DFT results

r2SCAN meta-GGA run on Al3NiSi2Y3 (P-62m) finished: ε′(633 nm) = 6.5, optical dielectric constant (imaginary part, 633 nm) = 18